Simulation summary

| Crystal | Symmetry | System | Theory | Remark | Result |
|---|---|---|---|---|---|
| Co2MnSi0.75Sn0.25 | No. 225 | random solid solution | r²SCAN | - | mean magnitude of m_s(Co) inside atomic spheres 1.06 μB; mean magnitude of m_s(Mn) inside atomic spheres 3.12 μB; mean magnitude of m_s(Si) inside atomic spheres 0.07 μB; mean magnitude of m_s(Sn) inside atomic spheres 0.05 μB |
| Ca2Si(100)/Ca4Bi2O(001) | - | - | r2SCAN+rVV10 | - | separation work 1.06 J m-2; shortest nearest-neighbour distance across the interface 2.99 Å; interface dipole potential step ΔV -1.53 eV |
| NaYSiS4 | No. 4 | - | r²SCAN | - | EFG V_zz (Si) -1.11 ×10²¹ V/m²; η_Q(Si) 0.57 |
| CaMo5O8 | P21/c | (010) surface | r²SCAN | - | E_surf 1.18 J m-2 |
| ordered AlP0.25As0.25Sb0.5 | No. 160 | +2.4% shear strain between [1-100] and [11-20] | HSE | - | calculated direct gap E_g,dir 1.106 eV; strain energy 1.898 meV/atom; shear stress τ 0.999 GPa |
| TlCl2Br | No. 8 | at 3 GPa | HSE06+D3 | - | a 6.472 Å; length of lattice vector b 11.21 Å; c-axis lattice parameter 6.161 Å; mass density 5.622 g/cm3; average distance from each atom to its closest neighbor 2.598 Å; shortest Tl nearest-neighbour distance 2.561 Å |
| Cs2NaCl3 | No. 63 | - | r2SCAN+rVV10 | - | energy separation between the two highest valence bands 0.00 eV |
| InGeS3 | No. 12 | at 300 K | r2SCAN+rVV10 | - | median group velocity of heat-carrying phonons along the direction of lowest thermal conductivity 1.5 km s⁻¹; median lifetime of heat-carrying phonons along the direction of lowest thermal conductivity 30 ps |
| Ag3NbTe4 | No. 215 | - | r²SCAN | signs depend on the cell's orientation | second harmonic generation (SHG) coefficient d14 -10.9 pm/V |
| ordered ZnGe0.5Si0.5N2 | No. 121 | - | evGW0@r2SCAN | - | calculated direct gap E_g,dir 3.619 eV |
| SrPdPb3 | No. 107 | - | DFT-LDA | - | cell volume per atom 27.4 Å^3/atom |
| MgIn6Bi | No. 12 | - | r²SCAN | - | density of states at the Fermi level with spin-orbit coupling 0.40 per eV per atom |
| Nd3Ga | Pm-3m | - | r²SCAN | - | real part of the dielectric function at 633 nm -5.7; imaginary part of the dielectric function at 633 nm 32 |
| Ba6Te2Se3S | No. 12 | - | r2SCAN+rVV10 | - | m_e* along b 0.40 mₑ; electron mass parallel to the c-axis 0.41 mₑ; electron effective mass perpendicular to the bc plane 0.43 mₑ |
| BeO | P42/mnm | at 600 K | r²SCAN | - | 100 × F_cubic/F_harmonic at classical thermal displacements 18; percent 4-phonon contribution to τ⁻¹ of heat-carrying phonons 10; percent of lattice heat conduction due to interband phonon tunneling 1 |
| BaIr2Sn2 | I4/mmm | - | r²SCAN | - | bulk modulus B_0 111 GPa |
| Ca4AlSn3 | No. 15 | - | DFT-LDA | - | density of electronic states g(E) within roughly 0.4 eV on either side of the Fermi level 0.286 states/eV per atom |
| FeCo4Ir | No. 123 | - | r²SCAN | - | ΔH_f -0.05 eV atom⁻¹ |
| Ag3Sc3HfTe8 | No. 166 | - | r2SCAN+rVV10 shifted to the HSE06 gap | - | calculated onset energy in excess of the band gap E_g 0.42 eV; photon energy at which the direct absorption coefficient reaches 10 μm⁻¹ 1.85 eV; α_dir(589 nm) 27 per μm; theoretical maximum power conversion efficiency of a 0.5 μm thick solar cell from direct absorption 16.2 % |
| Cr4SiSe8 | No. 216 | - | r2SCAN+U | - | bulk modulus B_0 54 GPa |
| Sr3V2O6 | P-1 | - | r2SCAN+U | - | minimum V–O interatomic distance 2.00 Å; minimum Sr–O interatomic distance 2.45 Å |
| Hf5TaC2 | P3m1 | - | r2SCAN+SOC | - | ΔH_f -0.52 eV atom⁻¹ |
| Sr2MnTe2F2 | No. 115 | - | r²SCAN | - | electron effective mass in the ab plane 1.1 mₑ; electron mass parallel to the c-axis 6.5 mₑ |
| PbS2 | I4/mcm | electrons | r2SCAN + spin-orbit coupling | The undoped crystal's own electrons and holes change the coefficient by 10 μV/K or more up to 10¹⁹ per cm³ at 300 K, up to 10¹⁹ at 600 K and up to 10²⁰ at 900 K, and the second set's often at heavier doping and lower temperature too. Those values hang on the gap, and on giving electrons and holes the same relaxation time. r2SCAN usually makes a gap too narrow. HSE06 gives these bands a gap of 0.25 eV | thermoelectric power (TEP) at 600 K with doping of 1e+18 per cubic centimetre -61 μV/K; thermoelectric power (TEP) at 600 K with doping of 1e+19 per cubic centimetre -150 μV/K; thermoelectric power (TEP) at 600 K with doping of 1e+20 per cubic centimetre -123 μV/K; thermoelectric power (TEP) at 600 K with doping of 1e+21 per cubic centimetre -34 μV/K |